{"compound": "CoPt/a-HfSiO4 gate stack", "method": "r2SCAN with HSE06 band edges", "remark": "a learned potential made the glass; doubtful", "Schottky barrier Φp [eV]": 3.88}
{"compound": "cubic Mo2Hf", "space_group": "Fd-3m", "method": "r²SCAN", "λe-ph": 0.28, "percentage of the electron-phonon coupling constant λ from the three lowest branches [%]": 19, "superconducting Tc [K]": 0.00, "anisotropic superconducting transition temperature [K]": 0.00, "electronic specific heat coefficient γ including electron-phonon enhancement [mJ/(K² mol of formula units)]": 4.3, "total DOS at the Fermi level (both spins) [per eV per atom]": 0.47, "experiment": "Mo2Hf (hP24 (Ni2Mn type), P63/mmc): superconducting temperature = 0.05 K"}
{"compound": "triclinic C8H20S2Si2", "space_group": "P-1", "method": "r2SCAN+rVV10", "calculated dE_g^dir/d ln V [eV]": 0.12, "bulk modulus [GPa]": 8.8}
{"compound": "CaSiN2", "space_group": "P4/nmm", "method": "HSE", "strong optical absorption onset E_onset at 10 μm⁻¹ [eV]": 4.562, "reflectance at 589 nm [%]": 14.18, "refractive index at 589 nm": 2.207, "extinction coefficient k at 589 nm": 0.043, "refractive index at 193 nm": 2.585, "extinction coefficient k at 193 nm": 0.617}
{"compound": "ZnO", "space_group": "F-43m", "system": "+3.38% shear strain between [110] and [001]", "method": "HSE06+BSE", "median of the energy distribution of optical transitions [eV]": 7.799}
{"compound": "tetragonal Fe4RuTi5", "space_group": "P4/mmm", "method": "HSE", "electronic DOS in a window of about ±0.2 eV centered on the Fermi energy [states/eV per atom]": 0.114}
{"compound": "monoclinic Ni3Fe4Mn", "space_group": "C2", "method": "HSE", "calculated energy gap [eV]": 0.00}
{"compound": "monoclinic GaZn2AgSe4", "space_group": "Pm", "method": "r²SCAN", "mean force-constant self-term for Ag [N/m]": 65, "mean force-constant self-term for Zn [N/m]": 92, "mean force-constant self-term for Ga [N/m]": 137, "mean force-constant self-term for Se [N/m]": 130}
{"compound": "monoclinic TaOI2", "space_group": "C2/m", "system": "T = 600 K", "method": "r2SCAN+rVV10", "v_median of heat carriers along the axis of smallest κ [km/s]": 1.1, "κ-weighted median phonon lifetime for transport along the least conductive direction [ps]": 35}
{"compound": "InAlP2", "space_group": "I-42d", "method": "r²SCAN", "static dielectric constant ε0": 11.0}
{"compound": "monoclinic CrBaF5", "space_group": "C2/c", "method": "r2SCAN+U", "principal component of the electric field gradient at the barium site [×10²¹ V/m²]": -4.09, "asymmetry parameter of the electric field gradient at Ba": 0.83, "unsigned quadrupole coupling constant (QCC) of Ba [MHz]": 23.3, "highest Ba NQR frequency [MHz]": 12.9, "principal component of the electric field gradient at the chromium site [×10²¹ V/m²]": 7.09, "asymmetry parameter of the electric field gradient at Cr": 0.78}
{"compound": "InCl4", "space_group": "C2/m", "method": "r2SCAN+rVV10", "calculated energy gap [eV]": 3.01}
{"compound": "Cs4KClI4", "space_group": "Immm", "method": "MACE-MPA-0 (machine-learned potential)", "bulk modulus B [GPa]": 9}
{"compound": "triclinic MnKS2", "space_group": "P-1", "method": "r²SCAN", "average volume per atom [Å³/atom]": 25.9}
{"compound": "monoclinic C10H10N2", "space_group": "P21", "method": "r2SCAN+rVV10", "formation energy relative to the convex hull [meV per atom]": 187, "atomization energy per atom [eV/atom]": 5.01, "calculated density [g/cm^3]": 1.31}
{"compound": "tetragonal In6Pt4Ba", "space_group": "I-42m", "method": "r²SCAN", "remark": "metallic, and in good metals electrons carry most of the heat", "ratio of bulk modulus to shear modulus": 1.94, "longitudinal speed of sound [km/s]": 3.96, "sound velocity vT (shear mode) [km/s]": 2.19, "mean sound speed [km/s]": 2.44, "T_Debye [K]": 255, "κph,min [W m⁻¹ K⁻¹]": 0.57}